Computed values

With PBE+D3(BJ), we obtain for GeSiC2 (No. 187) a unit-cell volume of 57.88 Å³ and a number of formula units Z of 1. With rev-vdW-DF2, we obtain for PbSnO2 (No. 99) a unit cell volume of 75.90 Å³ and a number of atoms in the cell of 4. Calculations on Ag3InGa2Se6 (No. 82) with r²SCAN+rVV10 yield a volume of the conventional unit cell of 1224 Å³ and a number of atoms in the cell of 48. With r2SCAN meta-GGA, we obtain for MgZn7S8 (P3m1) a volume of the conventional unit cell of 319.4 Å³ and a number of formula units Z of 1. Calculations on MoAsF (No. 160) with MACE-MPA-0+D3(BJ) (machine-learned potential) yield a cell volume (hexagonal axes, Z = 3) of 176.8 Å³. With r2SCAN meta-GGA, we obtain for Pd2CuIn (No. 123) a cell volume V (4 atoms) of 61.24 Å³. With r2SCAN meta-GGA, we obtain for Ti2CoCu (No. 139) (remark: doubtful) a volume of the conventional unit cell (Z = 4) of 219.7 Å³. With GGA-PBEsol, we obtain for TaNbO5 (No. 12) a unit cell volume (28 atoms) of 385.8 Å³. With optB86b-vdW, we obtain for hcp Cd (No. 194) a cell volume (2 atoms) of 43.24 Å³. With GGA-PBEsol, we obtain for CsKI2O6 (No. 6) a cell volume V of 182.8 Å³ and a number of formula units Z of 1. With MS2, we obtain for K2AgVS4 (No. 70) a conventional cell volume (Z = 8) of 1682 Å³ and a volume per atom of 26.28 Å³. With r2SCAN meta-GGA, we obtain for ZrSi3 (Cmcm) a unit-cell volume (Z = 4) of 265.1 Å³.